SCAN gives ordered Sn₀.₂₅Si₀.₇₅ in P-3m1, trigonal a unit-cell volume (8 atoms) of 187.2 Å³. HSE06+D3 predicts that WMoSSe₃ in P2₁/m, monoclinic has a unit-cell volume (12 atoms) of 235.4 Å³. BLYP predicts that ZrGeTe₄ in Cmc2₁, orthorhombic (remark: it relaxed far from the starting structure) has a unit-cell volume (24 atoms) of 1524 Å³. r²SCAN predicts that Hg₃Se₂S in Cm, monoclinic has a unit-cell volume of 340.2 Å³, a number of atoms in the cell of 12 and a volume per atom of 28.35 Å³.